InGa3Sb3As [P3m1] by DFT (r2SCAN) → mass per unit volume 5.498 g/cm3, mean nearest-neighbour distance 2.614 angstrom, lattice parameter along the a axis 4.316 angstrom, c lattice constant 14.31 angstrom, mean distance d_avg of the 4 nearest atoms from the Sb site 2.691 angstrom
non-crystalline Ge30S40Se30 by r2SCAN+rVV10 (remark: a learned potential made the glass) → dens. 3.31 g/cm3
Li2CuAl [F-43m] by DFT (r2SCAN) → mass per unit volume 3.19 g/cm3, E_hull (compound itself excluded from the hull) 8 meV atom⁻¹, cohesive energy 2.83 eV atom⁻¹, DOS at EF 0.31 per eV per atom
Bi3Hf11Cs [#164] by r2SCAN+rVV10 → mass per unit volume 11.39 g/cm3, E_hull (compound itself excluded from the hull) 7 meV atom⁻¹, cohesive energy 5.63 eV atom⁻¹, DOS at EF 0.52 per eV per atom
non-crystalline Al0.55Hf0.34Mg0.11O1.497N0.079 by r2SCAN+rVV10 (remark: a learned potential made the glass) → mass density ρm 5.877 g/cm3, Young's modulus of elasticity 152.784 GPa, mean cationic coordination number ⟨CN⟩ 5.197, average bond length 1.960 angstrom, energy of formation -3.281 eV atom⁻¹
B2 RhHf by DFT (r2SCAN) → mass per unit volume 13.63 g/cm3, E_hull (compound itself excluded from the hull) 71 meV atom⁻¹, cohesive energy 6.82 eV atom⁻¹, DOS at EF 0.86 per eV per atom
AgRhAsO6 [P-31c] by DFT (r2SCAN) → mass per unit volume 6.30 g/cm3
GaLi5Ge2O8 [#9] by DFT (r2SCAN) → mass per unit volume 3.73 g/cm3, cohesive energy 4.73 eV atom⁻¹
Al6AgCuNi4 [#12] by DFT (r2SCAN) → mass per unit volume 6.230 g/cm3, mean nearest-neighbour distance 2.484 angstrom, lattice parameter along the a axis 8.352 angstrom, lattice constant b 5.810 angstrom, c lattice constant 6.570 angstrom, β angle of the conventional unit cell 108.2 °
TiNiP [Pnma] by DFT (r2SCAN) → mass per unit volume 6.19 g/cm3, E_hull (compound itself excluded from the hull) -111 meV atom⁻¹, cohesive energy 5.36 eV atom⁻¹, DOS at EF 0.63 per eV per atom
Sn2ZnSb2 [#141] by r2SCAN+rVV10 → mass per unit volume 5.69 g/cm3, E_hull (compound itself excluded from the hull) 13 meV atom⁻¹, cohesive energy 2.89 eV atom⁻¹, DOS at EF 0.03 per eV per atom
K3LuH2F4 [C2/m] by hybrid DFT (HSE06) → mass per unit volume 3.169 g/cm3, mean nearest-neighbour distance 2.293 angstrom, lattice parameter along the a axis 11.20 angstrom, lattice constant b 6.439 angstrom, c lattice constant 6.426 angstrom, β angle of the conventional unit cell 123.1 °